DFT results

* K3NaNb4O12 (space group Im-3m): DFT (r2SCAN) volume of the conventional unit cell (40 atoms) 506.0 Å³
* Na2Cd2O3 (space group I41md): r²SCAN+U cell volume V (28 atoms) 429.0 Å³
* LiMnPt2Sn2 (space group P-4m2): DFT-PBEsol unit cell volume 115.6 Å³, number of atoms in the cell 6, volume per atom 19.27 Å³
* LiFeMoO4Cl (space group P21/m): r²SCAN+U cell volume (Z = 2) 246.9 Å³, volume per atom 15.43 Å³
* SrPb3S4 (space group R-3m): r²SCAN+rVV10 cell volume (hexagonal axes, 24 atoms) 637.4 Å³
* C40H20F8N4O8 (space group P-1): r²SCAN+rVV10 unit cell volume (Z = 1) 790.4 Å³, volume per atom 9.880 Å³
* Zr2N2Te (space group P63/mmc): DFT (r2SCAN) conventional cell volume 167.5 Å³, number of atoms in the cell 10
* GeTe3O8 (space group Ia-3): DFT (r2SCAN) volume of the conventional unit cell (Z = 8) 1300 Å³
* SnZr5N8 (space group F-43m): PET-OMat-S (machine-learned potential) cell volume 770.6 Å³, number of atoms in the cell 56, volume per atom 13.76 Å³
* ScZr2NiAg2Al3 (space group Amm2): DFT (r2SCAN) cell volume (18 atoms) 319.5 Å³
* KMgSbBr2Cl4 (space group C2): PET-OMat-S (machine-learned potential) volume of the conventional unit cell 586.5 Å³, number of formula units Z 2
* CsK3S2 (space group I-42d): DFT (r2SCAN) volume of the conventional unit cell (24 atoms) 886.4 Å³
* SrMgAg5 (space group I-4m2): HSE12s volume of the unit cell 301.3 Å³, number of atoms in the cell 14
* SrC2O4·H2O (space group P-1): DFT (r2SCAN) cell volume (Z = 2) 245.2 Å³
* Ni3Al4 (space group C2/m): MEAM (force field) (remark: doubtful: it relaxed to a cell whose proportions differ from the given one's by over 8%) unit-cell volume 195.3 Å³, number of formula units Z 2
* Sb2STe2 (space group P2/m): PET-OMAD-S+D3(BJ) (machine-learned potential) unit-cell volume 272.1 Å³, number of atoms in the cell 10
* In2Ga2As3Sb (space group P3m1): DFT (LDA) conventional cell volume 210.7 Å³, number of formula units Z 1
* D023 hafnium trialuminide: DFT (r2SCAN) conventional cell volume (Z = 4) 269.6 Å³
* Ti4Mo2Ge3C3 (space group C2/c): DFT (r2SCAN) unit cell volume 633.6 Å³, number of formula units Z 4, volume per atom 13.20 Å³
* Sr5O4 (space group P4/nmm): DFT (r2SCAN) unit-cell volume 736.6 Å³, number of atoms in the cell 36
* Pd2PtAg (space group Cmmm): DFT (r2SCAN) volume of the conventional unit cell (Z = 2) 123.5 Å³
* Mn5Fe2S8 (space group P-42m): DFT (r2SCAN) conventional cell volume (Z = 1) 320.7 Å³, volume per atom 21.38 Å³
* Ga4GeO4 (space group Cmc21): hybrid DFT (HSE06) unit cell volume (Z = 4) 612.5 Å³
* KAuP2 (space group Cm): AM05 cell volume (Z = 2) 210.1 Å³
* Fe6PtNi (space group P-6m2): DFT-PBEsol (remark: doubtful: it relaxed to a cell whose proportions differ from the given one's by over 8%) unit cell volume (Z = 1) 86.44 Å³
* PtZn3 (space group Pmm2): DFT (LDA) unit cell volume 54.20 Å³, number of atoms in the cell 4
* Ba2MoO4 (space group I4/mmm): DFT (r2SCAN) cell volume V 216.9 Å³, number of formula units Z 2
* NdInVN3 (space group P21/c): DFT (r2SCAN) cell volume V (Z = 8) 709.4 Å³
* Cu2H (space group P-3m1): vdW-DF3-opt2 unit-cell volume 26.01 Å³, number of formula units Z 1
* Ca2CdBi2 (space group Cmc21): DFT (r2SCAN) unit cell volume 629.9 Å³, number of atoms in the cell 20
* W3NbS2Se4Te2 (space group P3m1): r²SCAN+D3(BJ) unit cell volume 255.5 Å³, number of atoms in the cell 12
* L12 Pd3Pt (space group Pm-3m): DFT (r2SCAN) unit cell volume 60.04 Å³, number of atoms in the cell 4